Computed values

When Ba2ZnSi3 [Fmmm] is calculated with DFT (r2SCAN), the average volume of barium atoms by Bader partitioning is 28.2 Å3, the average volume of zinc atoms by Bader partitioning is 20.8 Å3 and the average volume of silicon atoms by Bader partitioning is 25.9 Å3.
When monoclinic CS2Ti6 [C2/m] is calculated with DFT (r2SCAN), the average volume of titanium atoms by Bader partitioning is 12.2 Å3, the average volume of carbon atoms by Bader partitioning is 13.1 Å3 and the average volume of sulfur atoms by Bader partitioning is 18.9 Å3.
When inverse perovskite Ca3NSn is calculated with DFT (r2SCAN), the average volume of calcium atoms by Bader partitioning is 14.5 Å3, the average volume of tin atoms by Bader partitioning is 52.8 Å3 and the average volume of nitrogen atoms by Bader partitioning is 20.3 Å3.
When monoclinic Ba2O18Te3V4 [C2/c] is calculated with DFT (r2SCAN), the average volume of barium atoms by Bader partitioning is 24.1 Å3, the average volume of vanadium atoms by Bader partitioning is 7.4 Å3, the average volume of tellurium atoms by Bader partitioning is 17.3 Å3 and the average volume of oxygen atoms by Bader partitioning is 15.6 Å3.
We ran DFT (r2SCAN) on rhombohedral O6PoRb6 [R-3] and found that its average volume of rubidium atoms by Bader partitioning is 26.5 Å3, its average volume of polonium atoms by Bader partitioning is 12.7 Å3 and its average volume of oxygen atoms by Bader partitioning is 17.1 Å3.
We ran DFT (r2SCAN) on PtAu3Ga2 [Cmc21] and found that its average volume of platinum atoms by Bader partitioning is 19.6 Å3, its average volume of gold atoms by Bader partitioning is 19.4 Å3 and its average volume of gallium atoms by Bader partitioning is 11.9 Å3.
We ran DFT (r2SCAN) on CsTa3O6(SeO3)2 [P-3m1] and found that its average volume of cesium atoms by Bader partitioning is 37.0 Å3, its average volume of tantalum atoms by Bader partitioning is 9.1 Å3, its average volume of selenium atoms by Bader partitioning is 14.7 Å3 and its average volume of oxygen atoms by Bader partitioning is 15.6 Å3.
We ran DFT (r2SCAN) on rhombohedral MnScSe3 [R-3] and found that its average volume of manganese atoms by Bader partitioning is 11.4 Å3, its average volume of scandium atoms by Bader partitioning is 10.8 Å3 and its average volume of selenium atoms by Bader partitioning is 30.3 Å3.
When hexagonal AlGaMg4Ni2 [P-6m2] is calculated with DFT (r2SCAN), the average volume of magnesium atoms by Bader partitioning is 6.9 Å3, the average volume of nickel atoms by Bader partitioning is 32.7 Å3, the average volume of gallium atoms by Bader partitioning is 23.4 Å3 and the average volume of aluminum atoms by Bader partitioning is 16.2 Å3.
When orthorhombic AlF6PbTl [Imma] is calculated with DFT (r2SCAN), the average volume of thallium atoms by Bader partitioning is 31.7 Å3, the average volume of lead atoms by Bader partitioning is 20.9 Å3, the average volume of aluminum atoms by Bader partitioning is 3.0 Å3 and the average volume of fluorine atoms by Bader partitioning is 15.0 Å3.
We ran DFT (r2SCAN) on tetragonal In4Rh5Sc [P4/mmm] and found that its average volume of scandium atoms by Bader partitioning is 9.8 Å3, its average volume of rhodium atoms by Bader partitioning is 18.9 Å3 and its average volume of indium atoms by Bader partitioning is 15.1 Å3.
When trigonal Ba3Fe2O8Y [P-3m1] is calculated with r²SCAN+U, the average volume of barium atoms by Bader partitioning is 24.4 Å3, the average volume of yttrium atoms by Bader partitioning is 11.8 Å3, the average volume of iron atoms by Bader partitioning is 9.3 Å3 and the average volume of oxygen atoms by Bader partitioning is 15.9 Å3.
When rhombohedral Al3NiZr2 [R-3m] is calculated with DFT (r2SCAN), the average volume of zirconium atoms by Bader partitioning is 16.4 Å3, the average volume of nickel atoms by Bader partitioning is 21.0 Å3 and the average volume of aluminum atoms by Bader partitioning is 15.3 Å3.
We ran r²SCAN+U on CaMoO3 [C2/c] and found that its average volume of calcium atoms by Bader partitioning is 11.9 Å3, its average volume of molybdenum atoms by Bader partitioning is 10.5 Å3 and its average volume of oxygen atoms by Bader partitioning is 12.8 Å3.
When rhombohedral BaGaIrNi [R3m] is calculated with DFT (r2SCAN), the average volume of barium atoms by Bader partitioning is 28.5 Å3, the average volume of nickel atoms by Bader partitioning is 16.1 Å3, the average volume of iridium atoms by Bader partitioning is 27.6 Å3 and the average volume of gallium atoms by Bader partitioning is 16.8 Å3.
We ran DFT (r2SCAN) on MgZr3N4 [I4/mmm] and found that its average volume of magnesium atoms by Bader partitioning is 4.7 Å3, its average volume of zirconium atoms by Bader partitioning is 11.2 Å3 and its average volume of nitrogen atoms by Bader partitioning is 13.8 Å3.
When orthorhombic CoTeO3 (cobalt(II) tellurite) [Pnma] is calculated with r²SCAN+U, the average volume of cobalt atoms by Bader partitioning is 9.6 Å3, the average volume of tellurium atoms by Bader partitioning is 14.6 Å3 and the average volume of oxygen atoms by Bader partitioning is 12.2 Å3.
When triclinic ClIPdTe [P-1] is calculated with r²SCAN+rVV10, the average volume of palladium atoms by Bader partitioning is 18.7 Å3, the average volume of tellurium atoms by Bader partitioning is 25.3 Å3, the average volume of iodine atoms by Bader partitioning is 36.1 Å3 and the average volume of chlorine atoms by Bader partitioning is 29.4 Å3.
When monoclinic NO5Sc6 [C2/m] is calculated with DFT (r2SCAN), the average volume of scandium atoms by Bader partitioning is 9.5 Å3, the average volume of oxygen atoms by Bader partitioning is 12.4 Å3 and the average volume of nitrogen atoms by Bader partitioning is 13.7 Å3.
We ran r²SCAN+rVV10 on orthorhombic HgRb2S4Ti [Fddd] and found that its average volume of rubidium atoms by Bader partitioning is 30.0 Å3, its average volume of mercury atoms by Bader partitioning is 24.5 Å3, its average volume of titanium atoms by Bader partitioning is 10.0 Å3 and its average volume of sulfur atoms by Bader partitioning is 34.5 Å3.
When triclinic Mo6S4Se4Sr [P1] is calculated with DFT (r2SCAN), the average volume of strontium atoms by Bader partitioning is 19.4 Å3, the average volume of molybdenum atoms by Bader partitioning is 13.8 Å3, the average volume of selenium atoms by Bader partitioning is 27.5 Å3 and the average volume of sulfur atoms by Bader partitioning is 24.4 Å3.
We ran r²SCAN+rVV10 on orthorhombic AsAuTe [Pca21] and found that its average volume of gold atoms by Bader partitioning is 24.1 Å3, its average volume of arsenic atoms by Bader partitioning is 23.7 Å3 and its average volume of tellurium atoms by Bader partitioning is 30.1 Å3.
We ran DFT (r2SCAN) on trigonal CoNi [P-3m1] and found that its average volume of cobalt atoms by Bader partitioning is 10.4 Å3 and its average volume of nickel atoms by Bader partitioning is 10.8 Å3.
We ran DFT (r2SCAN) on monoclinic FNSr [C2/m] and found that its average volume of strontium atoms by Bader partitioning is 16.8 Å3, its average volume of nitrogen atoms by Bader partitioning is 15.1 Å3 and its average volume of fluorine atoms by Bader partitioning is 15.6 Å3.